Simulation summary

Task: estimate the r2SCAN+rVV10 result for the (20-1) surface of monoclinic ordered In<sub>0.2</sub>Al<sub>0.8</sub>N (P2<sub>1</sub>).
Answer: specific surface energy 2.35 J/m^2

When GaP (F-43m) is measured, the surface energy is 2 J/m² (single crystal, (111) face, indentation bend fracture).
Q: What does DFT (PBEsol) give for the (11-20) surface of wurtzite gallium(III) phosphide (5.7 Å thick layer)?
A: The specific surface energy is 0.83 J/m^2.

Task: estimate the r2SCAN meta-GGA result for the (110) surface of InGa2AlO6 (C2/c) (ending in O over In).
Answer: specific surface energy 1.14 J/m^2

Task: estimate the r2SCAN meta-GGA result for the (011) surface of orthorhombic FeGaGe (Fddd).
Answer: specific surface energy 0.94 J/m^2

Q: What does r2SCAN meta-GGA give for the (001) surface of tetragonal Ru<sub>2</sub>ScSi<sub>2</sub> (I4/mmm)?
A: The specific surface energy is 1.48 J/m^2.

Q: What does r2SCAN meta-GGA give for the (310) surface of tetragonal CdMg<sub>14</sub>O<sub>16</sub>Zn (P4/mmm)?
A: The specific surface energy is 1.35 J/m^2.

Q: What does r2SCAN meta-GGA give for the (211) surface of cubic Ir<sub>7</sub>Mo (Fm-3m)?
A: The specific surface energy is 3.05 J/m^2.

Q: What does r2SCAN meta-GGA give for the (201) surface of orthorhombic Co<sub>5</sub>Fe<sub>2</sub>Si (Pbam)?
A: The specific surface energy is 2.40 J/m^2.

Task: estimate the r2SCAN meta-GGA result for the (011) surface of orthorhombic GaO<sub>5</sub>ScSr<sub>2</sub> (Ima2) (remark: may be polar).
Answer: specific surface energy 1.34 J/m^2

Task: estimate the r2SCAN meta-GGA result for the (11-1) surface of monoclinic B<sub>2</sub>Cu<sub>2</sub>S<sub>3</sub>Te (C2).
Answer: specific surface energy 0.23 J/m^2

Q: What does r2SCAN+rVV10 give for the (211) surface of HgBeTe2 (P42/m)?
A: The specific surface energy is 0.31 J/m^2.

Task: estimate the r2SCAN meta-GGA result for the (132) surface of orthorhombic Cu<sub>2</sub>InS<sub>3</sub> (Fdd2).
Answer: specific surface energy 0.56 J/m^2

Task: estimate the r2SCAN+rVV10 result for the (103) surface of CuInGe2N4 (I-4).
Answer: specific surface energy 2.15 J/m^2

Task: estimate the r2SCAN+rVV10 result for the (10-110) surface of rhombohedral Ba<sub>2</sub>Pt (R-3m) (Ba-terminated, with Pt beneath).
Answer: specific surface energy 0.43 J/m^2

Task: estimate the r2SCAN meta-GGA result for the (2-1-12) surface of BaBi2O6 (P-31m) (remark: may be polar).
Answer: specific surface energy 0.86 J/m^2

Q: What does HSE06 hybrid DFT give for the (110) surface of WMo2Cr (P4/mmm) (4.3 Å film) (remark: doubtful: it includes the strain energy of another functional's geometry)?
A: The specific surface energy is 3.25 J/m^2.